Calculated properties

When Sr3Sc2O5Se (space group No. 123) is calculated with DFT-r2SCAN, the scandium electric field gradient (Vzz) is 6.90 ×10²¹ V/m², the EFG asymmetry parameter η at the Sc site is 0.00, the magnitude of CQ(Sc) is 36.7 MHz, the highest pure quadrupole resonance frequency of scandium is 7.86 MHz, the selenium electric field gradient (Vzz) is 6.09 ×10²¹ V/m² and the EFG asymmetry parameter η at the Se site is 0.00.